At the DFT-PBEsol level, AgAl4IrNi2 (R-3m) shows a volume of the unit cell (hexagonal axes) of 317.0 Å³ and a number of formula units Z of 3.
At the DFT-PBEsol level, Al2AsIn4N4P (Cm) shows a unit cell volume of 410.3 Å³ and a number of atoms in the cell of 24.
At the DFT-HSE06 level, Bi2O5Si (Cmc21) shows a volume of the conventional unit cell of 449.8 Å³, a number of atoms in the cell of 32 and a volume per atom of 14.06 Å³.
According to DFT-r2SCAN, GaO2Sc (P-3m1) has a unit cell volume (Z = 2) of 119.9 Å³.
At the DFT-PBEsol level, zinc blende SeZn (F-43m) shows a unit cell volume (Z = 4) of 179.0 Å³ and a volume per atom of 22.38 Å³.
According to DFT-r2SCAN, β2-F6Na2Th has a volume of the unit cell (9 atoms) of 117.5 Å³.
According to PET-OMAD-S (machine-learned potential), AuTa2W (Ama2) has a unit cell volume (16 atoms) of 268.9 Å³.
At the PET-OMat-S (machine-learned potential) level, AuRu2Y3 (P4/mmm) shows a unit-cell volume (6 atoms) of 125.3 Å³.